antifluorite Rb2S in Fm-3m / r²SCAN+rVV10 / magnetic moment per formula unit: 0.00 μB
Ni₄FeCu in Pmmm, orthorhombic / r2SCAN / magnetic moment per formula unit: 5.25 μB
PuCsBr₂Cl₆ in P1̄, triclinic / r²SCAN+U / magnetic moment per formula unit: 3.0 μB
hexagonal LaCl₃ in P6₃/m, hexagonal / HSE06 / magnetic moment per formula unit: 0.00 μB
In₂Ti in P4/mmm, tetragonal / LDA / magnetic moment per formula unit: 0.28 μB
MnFrCl₃ in P6₃/mmc, hexagonal / optB86b-vdW+U (remark: not the ground state) / magnetic moment per formula unit: 5.0 μB
zincblende LiBr / r2SCAN / magnetic moment per formula unit: 0.00 μB
Pt₅PdCo₂ in I4/mmm, tetragonal / MS0 (remark: another spin order may be lower) / magnetic moment per formula unit: 6.30 μB
AlRuCrHf in F4̄3m, cubic / HSE06 / magnetic moment per formula unit: 3.0 μB
alpha-cristobalite SiO₂ in P4₁2₁2, tetragonal / r²SCAN0 / magnetic moment per formula unit: 0.00 μB
Mg₂Si₂SbP₃ in C2, monoclinic / r2SCAN / magnetic moment per formula unit: 0.00 μB
Sr₂SbF₇ in C2/c, monoclinic / PBE / magnetic moment per formula unit: 0.00 μB
SrBiRhO6 in P-31c / r2SCAN / magnetic moment per formula unit: 0.00 μB
EuSrAs₂ in P6̄2m, hexagonal / r²SCAN+rVV10 (remark: the magnetic order is undecided) / magnetic moment per formula unit: 0.00 μB
ULiI₆ in C2, monoclinic / r²SCAN+rVV10 / magnetic moment per formula unit: 0.00 μB
IrKCs₃Si₂₂ in P4₂/mmc, tetragonal / r2SCAN / magnetic moment per formula unit: 0.00 μB
CrNiO₄ in Pnma, orthorhombic / PBE (remark: another spin order may be lower) / magnetic moment per formula unit: 2.00 μB
BiCo₂K₃O₆ in C2/m, monoclinic / TM (remark: not the ground state) / magnetic moment per formula unit: 6.0 μB
CoRu₃ in Imm2, orthorhombic / r²SCAN+rVV10 (remark: another spin order may be lower) / magnetic moment per formula unit: 1.29 μB
Ni₄AgPtFe₂ in P4/mmm, tetragonal / HSE06 (remark: another spin order may be lower) / magnetic moment per formula unit: 10.79 μB
ZrSc₁₁O₁₆ in I4/mmm, tetragonal / r2SCAN / magnetic moment per formula unit: 0.00 μB
Na4Sn3S8 in C2/c / r2SCAN / magnetic moment per formula unit: 0.00 μB
Ca₂RbCs₂F₇ in I4/mmm, tetragonal / r²SCAN+rVV10 / magnetic moment per formula unit: 0.00 μB
CdCaGe in P6̄2m, hexagonal / r²SCAN+rVV10 / magnetic moment per formula unit: 0.00 μB
Ti₂CaO₅ in Pmmn, orthorhombic / HSE06 / magnetic moment per formula unit: 0.00 μB
Fe₃Se₄ in P6₃/m, hexagonal / HSE06 (remark: another spin order may be lower) / magnetic moment per formula unit: 5.80 μB
Ni₂Pd₃CoFe₂ in R3m, rhombohedral / r2SCAN (remark: another spin order may be lower) / magnetic moment per formula unit: 10.31 μB
Ga₂Rh₃Ca in P6/mmm, hexagonal / r2SCAN / magnetic moment per formula unit: 0.00 μB
LaCuMgSeS2 in Cmcm / r²SCAN+rVV10 / magnetic moment per formula unit: 0.00 μB
Cd₈Mg₁₅Bi₂Se₂₃ in P1, triclinic / HSEsol / magnetic moment per formula unit: 0.00 μB
Ni₂CdBr₆ in P3̄1m, trigonal / rVV10 (remark: another spin order may be lower) / magnetic moment per formula unit: 4.00 μB
AuKTe in P6₃/mmc, hexagonal / r2SCAN / magnetic moment per formula unit: 0.00 μB